When Mg4GaPb5 (P4/mmm) is calculated with SevenNet-0 (machine-learned potential), the unit cell volume (10 atoms) is 265.1 Å³. We ran r²SCAN on tetragonal PtCu2Te (I-4, no. 82) and found that its unit cell volume is 547.2 Å³ and its number of formula units Z is 8. When CaRh2 (Fd-3m) is calculated with GGA-PBEsol, the conventional cell volume is 413.8 Å³ and the number of formula units Z is 8. We ran r²SCAN+rVV10 on rhombohedral Pb2TeI2 (R-3m, no. 166) and found that its volume of the unit cell (hexagonal axes, 15 atoms) is 586.1 Å³.